Calculated properties

Ca2MgBi2 (#36) by r²SCAN => magnetization M 0.0 μ_B/atom
NbNiPt2 (#59) by r²SCAN => N(EF) with SOC 0.50 per eV per atom, cohesion energy calculated with SO coupling 5.94 eV per atom
Zn3SeS2 (#9), sulfur vacancy, 4a position with (x, y, z) = (0.39, 0.25, 0.63) by r²SCAN with HSE06 band edges (remark: further charges may be stable) => zero-phonon transition energy for electron capture by the q = +1 defect 1.86 eV, relaxation energy for electron capture in charge state +1 1.17 eV, mean energy of the phonons coupled to electron capture by a center of charge +1 13 meV, Huang–Rhys factor (lower bound) for electron capture in the +1 charge state 88.8, classical barrier height Eb for radiationless electron capture at defect charge +1 0.10 eV, vertical emission energy for radiative electron capture by the +1 state 0.69 eV
xenotime TmPO4 by r²SCAN0 (remark: 4f levels left out) => calculated Eg (direct) 9.50 eV
YMoSi (#62) by r²SCAN => reflectivity (450 nm) 52 %, reflectivity (550 nm) 50 %, reflectivity (633 nm) 51 %, reflectivity (650 nm) 51 %
Ca2Rh4IrB4 (Fmmm) by r²SCAN => ρλ figure of merit along the worst transport axis 24.7 ×10⁻¹⁶ Ω m²
Cs4ZrO4 (#14) by r²SCAN+rVV10 (remark: without LO-TO splitting) => maximum zone-center phonon frequency (no LO-TO splitting) 688 cm^-1
NbPd12Al3 (#123) by r²SCAN => average Bader charge of Nb 1.55 e, average Bader charge of Pd -0.55 e, average Bader charge of Al 1.69 e